First-principles data

Task: estimate the r²SCAN+rVV10 result for orthorhombic VO2F (space group Pna21, No. 33).
Answer: minimum optical vibrational frequency 84 1/cm and highest optical phonon frequency for q → 0 including the nonanalytic term 1059 1/cm

Q: What does r²SCAN+rVV10 give for trigonal RbBe2F5 (space group P321, No. 150)?
A: The minimum optical vibrational frequency is 26 1/cm, the highest optical phonon frequency for q → 0 including the nonanalytic term is 1045 1/cm, the total bandwidth of hyperbolic dispersion is 339 1/cm and the frequency of the softest polar mode is 75 1/cm.

Task: estimate the r²SCAN+rVV10 result for NaAlSeS (space group Ima2).
Answer: minimum optical vibrational frequency 41 1/cm, highest optical phonon frequency for q → 0 including the nonanalytic term 486 1/cm and in-phase vibration frequency of Na and its periodic replicas 123 1/cm

Q: What does r²SCAN+rVV10 give for LiAlO2 (space group P4/nmm)?
A: The minimum optical vibrational frequency is 188 1/cm, the highest optical phonon frequency for q → 0 including the nonanalytic term is 981 1/cm and the total bandwidth of hyperbolic dispersion is 474 1/cm.

Task: estimate the r2SCAN result for LaNi5Sb3 (space group Cmcm).
Answer: minimum optical vibrational frequency 33 1/cm, highest Γ-point phonon frequency without LO–TO splitting 275 1/cm and in-phase vibration frequency of La and its periodic replicas 80 1/cm

Q: What does r²SCAN+rVV10 give for tetragonal SnS2 (space group I41/amd, No. 141)?
A: The minimum optical vibrational frequency is -51 1/cm and the highest optical phonon frequency for q → 0 including the nonanalytic term is 379 1/cm.

Task: estimate the r²SCAN+rVV10 result for tetragonal CsBiTi2O6 (space group P4/mmm, No. 123).
Answer: minimum optical vibrational frequency 55 1/cm, highest optical phonon frequency for q → 0 including the nonanalytic term 1009 1/cm and total bandwidth of hyperbolic dispersion 432 1/cm

Task: estimate the r²SCAN+rVV10 result for Cs3Sc2Cl9 (space group R-3c).
Answer: minimum optical vibrational frequency 44 1/cm and highest optical phonon frequency for q → 0 including the nonanalytic term 384 1/cm

Q: What does r²SCAN+rVV10 give for cubic LiCa3SiCl3 (space group Pm-3m, No. 221)?
A: The minimum optical vibrational frequency is -143 1/cm.

Q: What does r²SCAN+rVV10 give for monoclinic MoO3·H2O (space group P21/c, No. 14)?
A: The minimum optical vibrational frequency is 45 1/cm and the highest optical phonon frequency for q → 0 including the nonanalytic term is 3596 1/cm.

Task: estimate the r²SCAN+rVV10 result for hexagonal ordered ZrBr1.5Cl1.5 (space group P-62m, No. 189).
Answer: minimum optical vibrational frequency 58 1/cm and highest optical phonon frequency for q → 0 including the nonanalytic term 331 1/cm

Task: estimate the r²SCAN+rVV10 result for α-NaOH (space group Cmcm, No. 63).
Answer: minimum optical vibrational frequency -325 1/cm and highest optical phonon frequency for q → 0 including the nonanalytic term 3793 1/cm